Calculated properties

Task: estimate the r²SCAN+U result for SrBiMnFeO₆ (R3).
Answer: volume of the conventional unit cell (hexagonal axes, 30 atoms) 350.7 Å³

Task: estimate the r²SCAN result for Bi3O2F5 (Pnma).
Answer: volume of the conventional unit cell (40 atoms) 588.0 Å³

Task: estimate the r²SCAN result for YAg5Sb (P4/mmm).
Answer: volume of the conventional unit cell 152.9 Å³ and number of atoms in the cell 7

Q: What does r²SCAN give for NbRuMo₄ (Cmmm)?
A: The volume of the conventional unit cell is 187.9 Å³, the number of atoms in the cell is 12 and the volume per atom is 15.66 Å³.

Q: What does r²SCAN give for TaNbWC₂ (P2/m)?
A: The volume of the conventional unit cell (Z = 2) is 123.7 Å³.

Q: What does EAM (force field) give for Pt₇Cu (Fm-3m)?
A: The volume of the conventional unit cell is 463.3 Å³, the number of formula units Z is 4 and the volume per atom is 14.48 Å³.

Q: What does r²SCAN give for CsLiPt₈Cd₂In₁₃ (P4/nmm)?
A: The volume of the conventional unit cell is 1110 Å³, the number of formula units Z is 2 and the volume per atom is 22.21 Å³.

Task: estimate the r²SCAN+SOC result for VPtAl₂ (P4/mmm).
Answer: volume of the conventional unit cell 56.57 Å³ and number of formula units Z 1

Q: What does r²SCAN give for LiGeTaO₅ (C2/c)?
A: The volume of the conventional unit cell (Z = 4) is 401.3 Å³.

Task: estimate the r²SCAN+D3(BJ) result for C14H10Bi4 (P-1) (remark: doubtful: the k-mesh, or the interpolation on it, may be too coarse).
Answer: volume of the conventional unit cell (Z = 1) 373.9 Å³ and volume per atom 13.35 Å³

Task: estimate the HSE result for LiRuO₃ (R3c).
Answer: volume of the conventional unit cell (hexagonal axes) 286.5 Å³ and number of formula units Z 6

Task: estimate the HISS result for Ba₃SrSn₂S₈ (C2).
Answer: volume of the conventional unit cell 827.1 Å³ and number of formula units Z 2